orthorhombic CaIrSn2 (space group No. 63) by PBEsol + SOC -> ħω_max 26 meV